Computed values

r2SCAN + spin-orbit coupling predicts that electrons in CuAlHfS4 in Imma (remark: The undoped crystal's own electrons and holes change the coefficient by 10 μV/K or more up to 10¹⁸ per cm³ at 600 K and up to 10¹⁹ at 900 K, and the second set's often at heavier doping and lower temperature too. Those values hang on the gap, and on giving electrons and holes the same relaxation time. r2SCAN usually makes a gap too narrow. HSE06 gives these bands a gap of 1.08 eV) has a 900 K Seebeck coefficient when doped to 1e+18 carriers per cubic centimeter of -95 uV/K, a 900 K Seebeck coefficient when doped to 1e+19 carriers per cubic centimeter of -192 uV/K and a 900 K Seebeck coefficient when doped to 1e+20 carriers per cubic centimeter of -152 uV/K.

HSE06 + spin-orbit coupling gives electrons in rock salt scandium monobismuthide a 900 K Seebeck coefficient when doped to 1e+18 carriers per cubic centimeter of -14 uV/K, a 900 K Seebeck coefficient when doped to 1e+19 carriers per cubic centimeter of -14 uV/K, a 900 K Seebeck coefficient when doped to 1e+20 carriers per cubic centimeter of -15 uV/K and a 900 K Seebeck coefficient when doped to 1e+21 carriers per cubic centimeter of -17 uV/K.

r2SCAN + spin-orbit coupling predicts that holes in CuPSe4 in C2/c (remark: The undoped crystal's own electrons and holes change the coefficient by 10 μV/K or more up to 10¹⁸ per cm³ at 600 K and up to 10²⁰ at 900 K, and the second set's often at heavier doping and lower temperature too. Those values, of which some even have their sign reversed, hang on the gap, and on giving electrons and holes the same relaxation time. r2SCAN usually makes a gap too narrow. HSE06 gives these bands a gap of 1.24 eV) has a 900 K Seebeck coefficient when doped to 1e+18 carriers per cubic centimeter of -234 uV/K, a 900 K Seebeck coefficient when doped to 1e+19 carriers per cubic centimeter of -20 uV/K, a 900 K Seebeck coefficient when doped to 1e+20 carriers per cubic centimeter of 374 uV/K and a 900 K Seebeck coefficient when doped to 1e+21 carriers per cubic centimeter of 206 uV/K.

HSE06 + spin-orbit coupling predicts that electrons in CdCN2 (cadmium carbodiimide) in R-3m has a 900 K Seebeck coefficient when doped to 1e+18 carriers per cubic centimeter of -706 uV/K, a 900 K Seebeck coefficient when doped to 1e+19 carriers per cubic centimeter of -508 uV/K, a 900 K Seebeck coefficient when doped to 1e+20 carriers per cubic centimeter of -312 uV/K and a 900 K Seebeck coefficient when doped to 1e+21 carriers per cubic centimeter of -137 uV/K.

HSE06 + spin-orbit coupling gives electrons in La2CuAlS5 in Cmc21 a 900 K Seebeck coefficient when doped to 1e+18 carriers per cubic centimeter of -595 uV/K, a 900 K Seebeck coefficient when doped to 1e+19 carriers per cubic centimeter of -398 uV/K, a 900 K Seebeck coefficient when doped to 1e+20 carriers per cubic centimeter of -206 uV/K and a 900 K Seebeck coefficient when doped to 1e+21 carriers per cubic centimeter of -58 uV/K.

HSE06 + spin-orbit coupling gives electrons in YSbF8 in P21/m a 900 K Seebeck coefficient when doped to 1e+18 carriers per cubic centimeter of -623 uV/K, a 900 K Seebeck coefficient when doped to 1e+19 carriers per cubic centimeter of -425 uV/K, a 900 K Seebeck coefficient when doped to 1e+20 carriers per cubic centimeter of -233 uV/K and a 900 K Seebeck coefficient when doped to 1e+21 carriers per cubic centimeter of -77 uV/K.

HSE06 + spin-orbit coupling predicts that holes in Cs2Mg(H2P2O7)2·2H2O in P-1 (remark: The holes are so heavy that they may hop rather than move in bands, which the calculation assumes) has a 900 K Seebeck coefficient when doped to 1e+18 carriers per cubic centimeter of 844 uV/K, a 900 K Seebeck coefficient when doped to 1e+19 carriers per cubic centimeter of 646 uV/K, a 900 K Seebeck coefficient when doped to 1e+20 carriers per cubic centimeter of 448 uV/K and a 900 K Seebeck coefficient when doped to 1e+21 carriers per cubic centimeter of 249 uV/K.

r2SCAN + spin-orbit coupling predicts that holes in beta-dilithium sulfate in P2_1/c (remark: The holes are so heavy that they may hop rather than move in bands, which the calculation assumes) has a 900 K Seebeck coefficient when doped to 1e+18 carriers per cubic centimeter of 911 uV/K, a 900 K Seebeck coefficient when doped to 1e+19 carriers per cubic centimeter of 712 uV/K, a 900 K Seebeck coefficient when doped to 1e+20 carriers per cubic centimeter of 514 uV/K and a 900 K Seebeck coefficient when doped to 1e+21 carriers per cubic centimeter of 315 uV/K.

HSE06 + spin-orbit coupling gives electrons in LaYCrN4 in P2_1/m a 900 K Seebeck coefficient when doped to 1e+18 carriers per cubic centimeter of -716 uV/K, a 900 K Seebeck coefficient when doped to 1e+19 carriers per cubic centimeter of -517 uV/K, a 900 K Seebeck coefficient when doped to 1e+20 carriers per cubic centimeter of -319 uV/K and a 900 K Seebeck coefficient when doped to 1e+21 carriers per cubic centimeter of -126 uV/K.

HSE06 + spin-orbit coupling predicts that electrons in NaIO2F2 in Cmcm has a 900 K Seebeck coefficient when doped to 1e+18 carriers per cubic centimeter of -792 uV/K, a 900 K Seebeck coefficient when doped to 1e+19 carriers per cubic centimeter of -593 uV/K, a 900 K Seebeck coefficient when doped to 1e+20 carriers per cubic centimeter of -395 uV/K and a 900 K Seebeck coefficient when doped to 1e+21 carriers per cubic centimeter of -197 uV/K.

HSE06 + spin-orbit coupling gives electrons in Mg2ZnS3 in Cc a 900 K Seebeck coefficient when doped to 1e+18 carriers per cubic centimeter of -462 uV/K, a 900 K Seebeck coefficient when doped to 1e+19 carriers per cubic centimeter of -269 uV/K and a 900 K Seebeck coefficient when doped to 1e+20 carriers per cubic centimeter of -112 uV/K.

HSE06 + spin-orbit coupling gives holes in ordered Mg0.25Zn0.75O in Cm a 900 K Seebeck coefficient when doped to 1e+18 carriers per cubic centimeter of 820 uV/K, a 900 K Seebeck coefficient when doped to 1e+19 carriers per cubic centimeter of 622 uV/K, a 900 K Seebeck coefficient when doped to 1e+20 carriers per cubic centimeter of 425 uV/K and a 900 K Seebeck coefficient when doped to 1e+21 carriers per cubic centimeter of 233 uV/K.